DFT results

Within DFT (r2SCAN), Fe$_{4}$CoIr$_{5}$ [#47] is found to have an electrons per atom (filled shells, Fe 3d) of 6.5, a band centre from the Fermi level (filled shells, Fe 3d) of -3.74 eV, an electrons per atom (filled shells, Co 3d) of 7.6, a band centre from the Fermi level (filled shells, Co 3d) of -3.15 eV, an electrons per atom (filled shells, Ir 5d) of 8.1 and a band centre from the Fermi level (filled shells, Ir 5d) of -3.32 eV.

Cs$_{2}$SnBr$_{4}$Cl$_{2}$ [#12] was studied in r2SCAN+rVV10, where its electron mass (along b) equals 0.42 m_e, its electron mass (along a) equals 0.54 m_e and its electron mass (along c) equals 3.0 m_e.

La$_{4}$SbAsTe$_{2}$ [#10] was studied in r2SCAN+rVV10, where its plasma frequency equals 3.37 eV, its rms Fermi velocity equals 5.68 ×10⁵ m/s, its resistivity times mean free path equals 25.8 ×10⁻¹⁶ Ω m², its lowest plasma frequency equals 3.23 eV, its highest plasma frequency equals 3.49 eV and its resistivity times mean free path along best axis equals 24.1 ×10⁻¹⁶ Ω m².

P63/mmc Ti2AlN(0001) on P63/mmc Ru(0001) was studied in r2SCAN+rVV10, where its work of separation equals 5.80 J/m², its shortest distance across equals 2.40 Å and its contact potential equals -0.235 eV.